DFT results

Cu8In3Sn in P3m1; r2SCAN; unit cell volume 178.2 Å³; number of atoms in the cell 12
Ba4CaTl2Sb in I4/mcm; PBEsol; unit cell volume 1211 Å³; number of atoms in the cell 32
CdBr2 in R-3m; r2SCAN+D4; unit-cell volume (hexagonal axes, 18 atoms) 527.3 Å³
Ti2HfMoC4 in C2/m; PBEsol; cell volume 167.8 Å³; number of atoms in the cell 16
Fe3CoAs8 in P2/m; r2SCAN; conventional cell volume (Z = 1) 183.4 Å³; volume per atom 15.28 Å³
SrCuSi in P63/mmc; r2SCAN+rVV10; volume of the conventional unit cell 134.2 Å³; number of atoms in the cell 6
Sc6TeSe3 in P2_1/m; r2SCAN+rVV10; unit cell volume 442.0 Å³; number of atoms in the cell 20; volume per atom 22.10 Å³
La2ThAl3 in Cmcm; r2SCAN; cell volume 692.6 Å³; number of formula units Z 4
ZnSnAs2 in Ama2; PBEsol; conventional cell volume (Z = 8) 801.9 Å³
SnTe2 in I4/mcm; MACE-MPA-0 (machine-learned potential); volume of the conventional unit cell 387.4 Å³; number of formula units Z 4; volume per atom 32.29 Å³
Bi3(TeO6)(BO3) in P6_3; rVV10; cell volume (Z = 2) 404.0 Å³
K6Ba3P4 in R3m; PBEsol; cell volume V (hexagonal axes, 39 atoms) 1244 Å³
SrMgAsF in P4/nmm; r2SCAN; volume of the conventional unit cell (8 atoms) 166.2 Å³
MgPb3Se3Te in R3m; r2SCAN+SOC; unit cell volume (hexagonal axes, Z = 3) 774.8 Å³
LaAu2Al in Pnma; r2SCAN; cell volume (Z = 4) 347.7 Å³; volume per atom 21.73 Å³
millerite (NiS) in R3m; PET-OMat-S (machine-learned potential); cell volume (hexagonal axes) 247.8 Å³; number of formula units Z 9
CuCoMn4S8 in F-43m; r2SCAN; cell volume 969.9 Å³; number of formula units Z 4
InGaBi2 in P3m1; SCAN; cell volume 139.6 Å³; number of atoms in the cell 4; volume per atom 34.91 Å³
CsAsTeO6 in P312; r2SCAN; unit-cell volume (Z = 1) 150.8 Å³
perovskite Sc3AlN; PBEsol; cell volume (Z = 1) 83.78 Å³
Na4La2TcReN8 in C2; PET-OMat-S (machine-learned potential); conventional cell volume 569.4 Å³; number of formula units Z 2; volume per atom 17.80 Å³
4H-SiC in P6_3mc; LDA; conventional cell volume 81.04 Å³; number of atoms in the cell 8
TiMoS2Te2 in P3m1; r2SCAN+D3(BJ); unit-cell volume 133.5 Å³; number of formula units Z 1
Ti4TaNb2 in P-1; r2SCAN; cell volume V (7 atoms) 122.9 Å³
CdCN2 in R-3m; r2SCAN+D3(BJ); volume of the unit cell (hexagonal axes) 156.7 Å³; number of formula units Z 3
SrNiGa6 in P4/mmm; PBEsol; conventional cell volume (Z = 1) 143.9 Å³; volume per atom 17.99 Å³
zincblende AlSb; PBE; cell volume (Z = 4) 241.1 Å³; volume per atom 30.14 Å³
Zn2NCl in Pna21; r2SCAN+rVV10; unit cell volume (16 atoms) 262.2 Å³
ZnBi2 in P4_12_12; HSE06; cell volume (Z = 8) 850.6 Å³; volume per atom 35.44 Å³
V6CN5 in Amm2; r2SCAN+SOC; unit cell volume 222.6 Å³; number of atoms in the cell 24
V6O13 in C2/m; r2SCAN+U; unit cell volume (Z = 2) 434.7 Å³; volume per atom 11.44 Å³
defect chalcopyrite HgAl2Se4 in I-4; PBE; unit cell volume 375.9 Å³; number of formula units Z 2; volume per atom 26.85 Å³